rubidium cobalt fluoride (P4/mmm, tetragonal) was studied in optB86b-vdW, where its calculated band gap equals 0.00 eV.